With r²SCAN, we obtain for rhombohedral ordered CaMg0.5Zn4.5 [R-3m, no. 166] a shear modulus of 23.8 GPa, a Young's modulus of 63.5 GPa, a Poisson ratio of 0.33, a density of 5.41 g/cm³, a hydrostatic bulk modulus of 63.7 GPa and a universal anisotropy index of 0.81.
With r²SCAN, we obtain for BiCuO3 [Pnma] (at 600 K) a frequency below which heat is carried in 100 nm grains (50%) of 53 cm-1 and a frequency below which heat is carried in 100 nm grains (90%) of 302 cm-1.
With r2SCAN+U shifted to the HSE06 gap, we obtain for monoclinic Li2VO2F [C2/m, no. 12] a calculated onset above band gap of 0.49 eV, an onset of direct absorption at 10 per μm of 3.03 eV, a direct absorption at 589 nm of 0.00 per μm and an efficiency of an ideal solar cell 0.5 μm thick by direct absorption of 3.3 %.
Calculations on hexagonal Fe3Si [P63/mmc, no. 194] with r²SCAN yield a log moment slope with log volume of 1.10 and a hydrostatic bulk modulus of 162 GPa.
Calculations on the (0001) ZnGeO3 ilmenite surface (outermost layer Zn, subsurface 3 O) with r²SCAN yield a surface energy of 0.62 J/m2.
With r²SCAN, we obtain for tetragonal Ti5Al2Sn [I4/mmm, no. 139] a colour CIELAB (L*) of 77, a colour CIELAB (a*) of 0.00, a colour CIELAB (b*) of -1 and a colour CIELAB (C*) of 1.
With r2SCAN+rVV10, we obtain for trigonal Mg9(CN2)7(OH)2F2 [P-3m1, no. 164] a density of 2.46 g/cm³, an energy above competing phases of 37 meV/atom and a cohesive energy of 5.34 eV/atom.
With r²SCAN, we obtain for La2Ru2Ge2C [C2/m] a permittivity at 633 nm (ε1) of 6.8 and a permittivity at 633 nm (ε2) of 15.
Calculations on monoclinic Co4RhPt3 [C2/m, no. 12] with r²SCAN yield a calculated band gap of 0.00 eV.
Calculations on tetragonal HfZr2Pd4Sb4 [I-42m, no. 121] with r2SCAN with spin–orbit coupling yield a valence split off energy of 0.13 eV, a valence spin splitting of 0.00 meV, a valence spin splitting coefficient α of 0.13 eV Å, a conduction spin splitting of 0.00 meV and a conduction spin splitting coefficient α of 0.14 eV Å.
With r²SCAN, we obtain for orthorhombic MnCo [Pmmn, no. 59] (on the lattice of MnIr) a density of states within about 0.4 eV of the Fermi level of 0.800 states/eV per atom, a spin polarisation near the Fermi level of -25.57 % and a largest spin moment on one atom of 3.995 μB.
With r2SCAN+U, we obtain for trigonal NaCaUBr6 [P-31c, no. 163] a site moments (U) of 2.79 μB.
With r²SCAN, we obtain for tetragonal Li2AcAlO4 [I-42m, no. 121] a mean Bader basin volume (Li) of 3.1 Å³, a mean Bader basin volume (Al) of 3.5 Å³, a mean Bader basin volume (Ac) of 21.1 Å³ and a mean Bader basin volume (O) of 16.1 Å³.
Calculations on triclinic C4H18Cl6Hg3N2O2S2 [P-1, no. 2] with r2SCAN+rVV10 yield an electrons per atom (filled shells, N 2p) of 3.8, a band centre from the valence band top (filled shells, N 2p) of -7.31 eV, an electrons per atom (filled shells, H 1s) of 0.5, a band centre from the valence band top (filled shells, H 1s) of -5.97 eV, an electrons per atom (filled shells, Hg 5d) of 9.9 and a band centre from the valence band top (filled shells, Hg 5d) of -5.41 eV.
Calculations on NaAg5Cl8 [I-4] with r2SCAN+rVV10 yield a resistivity times mean free path along worst axis of 76.1 ×10⁻¹⁶ Ω m².
Calculations on orthorhombic YWC2 [Pnma, no. 62] with r²SCAN yield a net moment of 0.00 μB/atom.